Q: What does HSEsol give for Ag3 Cs1 Er2 Te5 (Cmcm) (remark: 4f moments left out)?
A: The total magnetic moment is 0.00 μB per formula unit.

Task: estimate the DFT (r2SCAN) result for As1 Bi3 Se3 (P2_1/m).
Answer: magnetic moment per formula unit 0.00 μB

Task: estimate the DFT (r2SCAN) result for Hf1 Mo4 Nb1 (F-43m).
Answer: magnetic moment per formula unit 0.00 μB

Q: What does r2SCAN+rVV10 give for K3 Te3 Ti1 (Cmce)?
A: The magnetic moment per formula unit is 0.00 μB.

Q: What does DFT (r2SCAN) give for Ti3GaO (Cmcm)?
A: The total spin moment is 0.00 μB per formula unit.

Q: What does r2SCAN+rVV10 give for CsPu2Br6 (C2/m)?
A: The net magnetic moment is 11.00 μB/formula unit.

Q: What does HSEsol give for Fe1 Pt2 (I4/mmm)?
A: The magnetic moment is 4.09 μB per formula unit.

Q: What does r2SCANh give for B6 Cd1 O18 Sn1 Sr6 (R-3)?
A: The net moment per formula unit is 0.00 μB.